Calculated properties

Fe2O3Pr2Se2 (space group I4/mmm) by HSE06 (remark: 4f levels left out) -> calculated band gap 2.92 eV
MoSi2 (space group P4/mmm) by HISS -> calculated band gap 0.00 eV
AuSe (space group C2/m) by HSE06, corrected for spin-orbit coupling -> calculated band gap 0.92 eV; vs measured: band gap 0.6 eV (α, bulk)
cesium lithium rhodium fluoride Cs2LiRhF6 (space group P-3m1) by DD-r²SCANH -> calculated band gap 7.84 eV
hafnium titanium molybdenum nitride Hf2TiMoN2 (space group Amm2) by PBEsol+DMFT -> calculated band gap 0.00 eV
Rb4KNaBi2 intermetallic (space group P-6m2) by B1WC -> calculated band gap 0.46 eV
sodium manganese sulfide Na2Mn2S3 (space group C2/c) by HSE06 -> calculated band gap 3.47 eV
CePd2Sn3 intermetallic (space group Pbcm) by r2SCAN -> calculated band gap 0.00 eV